crystal, space group, method, min. magnon speed [km s⁻¹]
Co2CsF6, I41/amd, r2SCAN meta-GGA, 5.5